Sn3SSe2 [C2/c] | DFT-PBEsol | average Sn-site bond length (6 nearest neighbors): 2.940 Å